Computed values

formula; symmetry; functional; result
CoNi7Si2Ge2; Pm; r²SCAN; "volume of the unit cell 133.1 Å³; number of formula units Z 1"
SnCd₁₅Hg₈Se₈S₁₆; P1; r2SCAN+rVV10; unit cell volume (Z = 1) 1267 Å³
HgCd₅Se₃Te₃; Cm; Stillinger-Weber (force field); volume of the unit cell (Z = 2) 738.8 Å³
SnPbTe₂; P4/mmm; GGA-PBE; "cell volume V 135.9 Å³; number of atoms in the cell 4"